When triclinic C₂₂H₃₀N₄O₂ (P1̄) is calculated with r2SCAN+rVV10, the E_hull is 157 meV atom⁻¹, the cohesive energy (E_coh) is 4.70 eV/atom and the density ρ is 1.33 g/cm^3.
We ran r2SCAN on Na3PbF7 (Cm) and found that its E_hull is 3 meV atom⁻¹, its cohesive energy (E_coh) is 3.75 eV/atom, its density ρ is 4.40 g/cm^3 and its formation energy with SOC is -2.616 eV/atom.
We ran r2SCAN+rVV10 on monoclinic potassium lanthanum holmium telluride K₃La₂HoTe₆ (C2/m) (remark: 4f levels left out) and found that its E_hull is 6 meV atom⁻¹, its density ρ is 4.95 g/cm^3 and its formation energy with SOC is -1.694 eV/atom.
When CuC4N10H10Br2 (P-1) is calculated with r2SCAN+rVV10, the E_hull is 252 meV atom⁻¹, the cohesive energy (E_coh) is 4.11 eV/atom and the density ρ is 2.47 g/cm^3.
When trigonal sodium cadmium indium bromide NaCdInBr₆ (P312) is calculated with r2SCAN+rVV10, the E_hull is 15 meV atom⁻¹, the cohesive energy (E_coh) is 2.74 eV/atom and the density ρ is 4.55 g/cm^3.
We ran r2SCAN on monoclinic barium yttrium silver sulfide Ba₂YAg₅S₆ (C2/m) and found that its E_hull is 0.0 meV atom⁻¹, its cohesive energy (E_coh) is 4.12 eV/atom and its density ρ is 5.58 g/cm^3.
We ran r2SCAN on monoclinic potassium magnesium protactinium sulfide K₃Mg₂PaS₆ (C2/m) and found that its E_hull is 12 meV atom⁻¹, its cohesive energy (E_coh) is 4.23 eV/atom, its density ρ is 3.39 g/cm^3 and its formation energy with SOC is -1.725 eV/atom.
When Rb2TlFeF6 (P21/c) is calculated with r2SCAN+U, the E_hull is 13 meV atom⁻¹, the density ρ is 4.90 g/cm^3 and the formation energy with SOC is -2.680 eV/atom.